Calculated properties

MgZrSi2O7 (C2); hybrid DFT (HSE06); E$_f$: -3.15 eV/atom